crystal & space group & case & functional & remark & result \\
\hline
monoclinic SrMn$_{3}$Al$_{9}$ & C2/m & - & r²SCAN & - & logarithmic derivative of the magnetic moment with respect to volume 1.23; inverse volume compressibility 77.6 GPa \\
CuZn2GaS4 & I-42m & - & HSE & - & phonon thermal conductivity along a at 300 K from the BTE with HSE06 force constants 14.59 W m⁻¹ K⁻¹; lattice thermal conductivity κ$_{b}$ at 300 K from HSE06 BTE calculations 14.59 W m⁻¹ K⁻¹; phonon thermal conductivity along c at 300 K from Boltzmann transport calculations with the HSE06 hybrid functional 15.34 W m⁻¹ K⁻¹; phonon MFP at 50% of cumulative κ$_{L}$ at 300 K from the HSE06 Boltzmann transport equation 285.8 nm; direction-averaged LTC in the isotopically pure limit at 300 K (phonon BTE at the HSE06 level) 15.04 W m⁻¹ K⁻¹; relative weight of the four-phonon channel in the scattering of phonons that carry heat, from HSE06-based Boltzmann transport at 300 K 14.9 % \\
monoclinic RbNaZnTe$_{2}$ & C2/c & - & r2SCAN+rVV10 & - & m*$_{h}$,b 1.0 m_0; effective hole mass along a direction 2° from the a axis 1.1 m_0; hole effective mass at 2° from the normal to the ab plane 2.9 m_0 \\
tetragonal Ba$_{2}$HfO$_{4}$ & I4/mmm & Hf interstitial (Hf$_{\mathrm{i}}$) & HSE & further charges may be stable & (2+/4+) CTL above the VBM 3.95 eV; (2+/4+) CTL below the CBM 0.90 eV; (+/2+) CTL above the VBM 4.77 eV; (+/2+) CTL below the CBM 0.08 eV \\
tetragonal ordered HgTe$_{0.25}$Se$_{0.25}$S$_{0.5}$ & I-42m & n-type carriers & r2SCAN + SOC & The undoped crystal's own electrons and holes change the coefficient by 10 μV/K or more up to 10¹⁸ per cm³ at 300 K, up to 10¹⁹ at 600 K and up to 10¹⁹ at 900 K, and the second set's often at heavier doping and lower temperature too. Those values hang on the gap, and on giving electrons and holes the same relaxation time. r2SCAN usually makes a gap too narrow & Seebeck coefficient S at T = 300 K and doping concentration 1e+18 cm⁻³ -74 μV/K; Seebeck coefficient S at T = 300 K and doping concentration 1e+19 cm⁻³ -72 μV/K; Seebeck coefficient S at T = 300 K and doping concentration 1e+20 cm⁻³ -23 μV/K \\
trigonal ordered Mg$_{0.5}$Zn$_{0.5}$Se$_{0.5}$S$_{0.5}$ & P3m1 & Tm atom occupying a Zn lattice site (TmZn) & HSE & 4f levels left out & (0/+) CTL above the VBM 2.81 eV; donor ionization energy (0/+) 0.04 eV \\
rhombohedral MgMnSe$_{2}$ & R3m & - & r²SCAN & - & Θ$_{CW}$ -394 K \\
(CH3NH3)2KRuBr6 & P-3m1 & - & r2SCAN+rVV10 shifted to the HSE06 gap & - & zero-frequency electronic refractive index 1.87; high-frequency dielectric constant 3.49; refractive index at a wavelength of 589 nm 2.10; optical birefringence (λ → ∞) 0.062; 589 nm birefringence 0.330; direct absorption onset at α = 1 μm⁻¹ 2.09 eV \\